First-principles data

compound  symmetry  theory  remark  formation enthalpy [eV atom⁻¹]
monoclinic AsO3Ti  C2, monoclinic  r²SCAN+U+rVV10  -  -2.36
tetragonal CaLaMg2  P4/mmm, tetragonal  DFT-r2SCAN  -  -0.09
cubic Br3TlYb  Pm-3m, cubic  DFT-PBEsol  doubtful: two programs disagree under PBEsol  -1.66
monoclinic Mg3Nb2O8  C2/m, monoclinic  DFT-r2SCAN  -  -2.97
tetragonal O7RaSi2V  I4/mmm, tetragonal  r²SCAN+U  -  -3.06
tetragonal As2Ga3LiTe2  P-4m2, tetragonal  DFT-r2SCAN  -  -0.57
hexagonal LaMg3Zn3  P63/m, hexagonal  DFT-r2SCAN  -  -0.15
triclinic AgCd2Cu3Ge2Se4Te4  P1, triclinic  PET-MAD-S 1.6+D3(BJ) (machine-learned potential)  -  -0.28
trigonal Ga2IrO6  P321, trigonal  DFT-r2SCAN  -  -1.41
GaZrBr7  Pc  r²SCAN+rVV10  -  -1.25
monoclinic HgS2Zn  Cm, monoclinic  BEEF-vdW  -  -0.45
hexagonal BaHPSr  P63mc, hexagonal  LDA+SOC  doubtful: it includes the strain energy of another functional's geometry  -0.89
monoclinic As3Au5Ge2  Cm, monoclinic  r²SCAN+rVV10  -  0.15
orthorhombic Co5Ni3  Cmmm, orthorhombic  DFT-r2SCAN  -  0.00
trigonal IrLaNbO6  P-31c, trigonal  MS-B86bl  doubtful: it includes the strain energy of another functional's geometry  -2.09
cubic Cu2GaIr  F-43m, cubic  DFT-r2SCAN  -  -0.16
orthorhombic Cr3W  Cmcm, orthorhombic  DFT-r2SCAN  -  0.14
tetragonal Ba2Pt4SnZn3  P-4m2, tetragonal  DFT-r2SCAN  -  -0.72
orthorhombic AgInSr  Imm2, orthorhombic  DFT-r2SCAN  -  -0.46
Ni5PdC2  C2  DFT-PBEsol  -  0.06
monazite-type lanthanum orthovanadate  -  r²SCAN+rVV10  -  -3.33
monoclinic C2Mn5  C2/c, monoclinic  DFT-r2SCAN  -  0.00
orthorhombic Cl5In2MnNa  Cmc21, orthorhombic  r²SCAN+U+rVV10  -  -1.39
tetragonal Ni3PdSi2  P4mm, tetragonal  DFT-r2SCAN  -  -0.53
monoclinic AgCNO  Cm, monoclinic  SevenNet-l3i5 (machine-learned potential)  doubtful: it includes the strain energy of another functional's geometry  -0.23
orthorhombic Ga2Mg3Pd3  Cmcm, orthorhombic  DFT-HSE06  doubtful: it includes the strain energy of another functional's geometry  -0.68
Ni5SnS2  I4/mmm  r²SCAN+rVV10  -  -0.33
tetragonal P2SiSr  I-42d, tetragonal  DFT-r2SCAN  -  -0.83
Na4Pm3SmS8  R-3m  DFT-r2SCAN  -  -2.10
monoclinic Fr2H5K3  C2/m, monoclinic  r²SCAN+rVV10  -  -0.26
orthorhombic AgHf3N  Cmcm, orthorhombic  DFT-r2SCAN  -  -0.85
triclinic Ag2MgSSiTe3  P1, triclinic  DFT-HSE06  -  -0.47